{"formula": "YZrBi", "sg": "I4/mmm, tetragonal", "xc": "r2SCAN+rVV10", "Bi 6p orbital occupancy per atom": 3.7, "band center ε_6p − EF of occupied Bi states [eV]": -3.20}